First-principles data

Compound & Space group & System & Theory & Result \\
\hline
Mg$_{6}$Pt$_{5}$Ag & P2/m, No. 10 & - & DFT (r2SCAN) & ε$_{1}$ at 633 nm -11; imaginary part of the dielectric function at 633 nm 16 \\
HgBiAs & P3m1, No. 156 & - & DFT (PBEsol) & volume 26 A^3/atom \\
InBr$_{2}$ & C2/m, No. 12 & - & GLLB-SC & calculated band gap E$_{g}$ 3.7 eV \\
MgV$_{2}$Si$_{4}$O$_{10}$F$_{2}$ & C2/m, No. 12 & - & DFT (r2SCAN) & density 3.12 g/cm^3; decomposition energy (negative if stable) 21 meV atom⁻¹; E$_{coh}$ per atom 6.13 eV atom⁻¹ \\
L21 Co$_{2}$TaAl & - & - & r²SCAN, from the optical spectrum & plasma frequency of the Drude term 3.25 eV \\
Sr$_{2}$PtGe$_{2}$ & C2/m, No. 12 & - & DFT (r2SCAN) & bare conduction-electron plasma energy E$_{p}$ 3.18 eV; lowest of the three principal unscreened plasma energies 1.86 eV; lowest-energy plasmon 12.57 eV; solar absorptivity of the opaque material 53 %; luminous transmittance of a 10 nm thick film 36 %; bandwidth of hyperbolic dispersion 0.00 eV \\
Fe$_{2}$Mo & P6$_{3}$/mmc, No. 194 & (11$\bar{2}$0) biaxial strain, ε$_{∥}$ = +1.5%, ε$_{⊥}$ = 0 & MS2 & calculated band gap E$_{g}$ 0.0 eV \\
NaBiSn$_{2}$S$_{4}$ & Fmm2, No. 42 & - & DFT (r2SCAN) & L* 72; colour parameter a* 0.00; CIELAB yellow-blue coordinate b* -3; CIELAB chroma C* 3 \\